Task: estimate the MACE-MPA-0 (machine-learned potential) result for YScTa2O8 (I-4).
Answer: unit-cell volume 289.2 Å³, number of formula units Z 2 and volume per atom 12.05 Å³